DFT results

formula; space group; theory; remark; total spin moment [μB/formula unit]
CoGaNbS4; P21/m; r2SCAN+rVV10; -; 0.00
Lu3Co2Zn; No. 123; PBEsol+U; another spin order may be lower; 0.57
Cr2Pt3; I4/mmm; DFT (r2SCAN); "doubtful: it relaxed to a cell whose proportions differ from the given one's by over 8%; another spin order may be lower"; 6.92
Na2S2O7; No. 5; DFT (PBE); -; 0.00
Na3RhO2; No. 72; DFT (r2SCAN); the magnetic order is undecided; 0.00
RuAlO3; R-3; DFT (r2SCAN); another spin order may be lower; 1.0
Ba2Pd2Ge; No. 43; r2SCAN+rVV10; -; 0.00
SmSeF; No. 129; DFT (r2SCAN); another spin order may be lower; 5.05